Calculated properties

Task: estimate the r²SCAN+rVV10 result for Ba2TiSe3S (Immm).
Answer: density of electronic states at ε_F 0.033 per eV per atom

Q: What does DFT-r2SCAN give for γ-calcium sulfate (P6₄22)?
A: The single-crystal elastic constant C11 is 110 GPa, the single-crystal elastic constant C12 is 38.5 GPa, the single-crystal elastic constant C13 is 37.9 GPa, the single-crystal elastic constant C33 is 152 GPa and the single-crystal elastic constant C44 is 33.9 GPa.

Task: estimate the DFT (LDA) result for Ni₇Sn₃ (C2/m) (remark: doubtful: it includes the strain energy of another functional's geometry).
Answer: enthalpy of formation -0.10 eV/atom

Task: estimate the DFT-r2SCAN result for Zr₃Rh₄Sn (Pm).
Answer: imaginary part of the interband dielectric function at 3 eV 18 and imaginary part of the interband dielectric function at 5 eV 13

Task: estimate the DFT-r2SCAN result for Ca₂Cu₄GeSb₃ (P4̄m2).
Answer: atomic volume 20.3 Å^3/atom

Task: estimate the r²SCAN+rVV10 with HSE06 band edges result for an interstitial H atom in CuZn₂AlTe₄ (I4̄2m) (in the growth that favours it most).
Answer: charge-state +1 formation energy (E_F at the VB maximum) 1.25 eV, charge-state -1 formation energy (E_F at the VB maximum) 2.81 eV, charge-state -2 formation energy (E_F at the VB maximum) 5.83 eV and charge-state -3 formation energy (E_F at the VB maximum) 8.10 eV

Q: What does r²SCAN with HSE06 band edges give for a substitutional Sn impurity at the In site in CuAu-ordered In₀.₅Ga₀.₅P (P4̄m2)?
A: The (+/0) charge transition level above the VBM is 1.74 eV and the (+/0) charge transition level below the CBM is 0.01 eV.

Task: estimate the DFT-r2SCAN result for Sc₃O₂Se₂ (C2/m).
Answer: absorption cross section per unit volume of a small sphere in water from 400 to 700 nm 3.6 μm²/μm³ and absorption cross section per unit volume of a small sphere in water from 700 to 1350 nm 14 μm²/μm³

Q: What does r²SCAN+rVV10 give for YB₂ (112̄0)/Cu (100), lattice match 2?
A: The ideal work of separation is 2.87 J m⁻², the closest atomic contact across the interface is 2.08 angstrom and the Φ(YB₂) − Φ(Cu) is -1.55 eV.

Task: estimate the DD-r²SCANH with spin-orbit coupling result for zincospiroffite (Zn₂Te₃O₈).
Answer: lowest direct band-to-band transition energy minus band gap in DD-r2SCANH 0.00 eV

Task: estimate the DFT-r2SCAN result for Zr₄CON₂ (P2/m).
Answer: bare intraband plasma frequency ħω_p 5.59 eV, lowest unscreened intraband plasma energy over electric-field directions 4.13 eV, lowest bulk plasmon energy 15.69 eV, −Re(ε)/Im(ε) at a wavelength of 633 nm 1.3, solar absorptance α_s (opaque) 28 % and luminous transmittance of a 10 nm thick film 46 %

Task: estimate the r²SCAN+rVV10 result for C₂₀H₁₉NO₄S (P1).
Answer: V_zz(N) -8.03 ×10²¹ V/m², EFG asymmetry (N) 0.07, N NQCC (absolute value) 3.97 MHz, N NQR frequency ν_NQR (highest line) 3.04 MHz, V_zz(S) -28.1 ×10²¹ V/m² and EFG asymmetry (S) 0.55

Task: estimate the DFT-HSE06 result for K₂NaCaCl₅ (Cmc2₁).
Answer: calculated band-gap energy 6.41 eV

Task: estimate the r²SCAN+rVV10 result for BaLaCuS₃ (Pnma) (at 300 K).
Answer: median heat-carrier speed in the least thermally conductive direction 1.7 km/s and median τ_ph (heat carriers, lowest-κ direction) 13 ps

Q: What does DFT-r2SCAN give for LiTlPbO₄ (Imma)?
A: The mean atoms-in-molecules (AIM) basin volume for Li is 3.9 Å^3, the mean atoms-in-molecules (AIM) basin volume for Tl is 15.7 Å^3, the mean atoms-in-molecules (AIM) basin volume for Pb is 13.9 Å^3 and the mean atoms-in-molecules (AIM) basin volume for O is 16.7 Å^3.

Q: What does DFT-HSE06 give for an Al vacancy in ordered Sc₀.₁₂₅Al₀.₈₇₅N (Cm) (site 2a at 0.51 0 0.01) (remark: further charges may be stable)?
A: The (3+/2+) charge transition level above the VBM is 1.27 eV, the (3+/2+) charge transition level below the CBM is 4.11 eV, the (2+/0) charge transition level above the VBM is 1.36 eV, the (2+/0) charge transition level below the CBM is 4.02 eV, the (0/−) charge transition level above the VBM is 1.71 eV and the (0/−) charge transition level below the CBM is 3.67 eV.